{"compound": "Ti2Co2Al", "space_group": "Immm", "method": "vdW-DF3-opt1", "volume of the conventional unit cell [Å³]": 134.2, "number of atoms in the cell": 10}
{"compound": "Ba3La2As4", "space_group": "P6_3/mcm", "method": "r2SCAN meta-GGA", "volume of the conventional unit cell (Z = 2) [Å³]": 609.3}
{"compound": "Y2PdSb2", "space_group": "P-4m2", "method": "r2SCAN meta-GGA", "unit-cell volume [Å³]": 132.4, "number of atoms in the cell": 5}
{"compound": "Al2HfTe5", "space_group": "Pnma", "method": "r2SCAN+rVV10", "unit cell volume (Z = 4) [Å³]": 1038}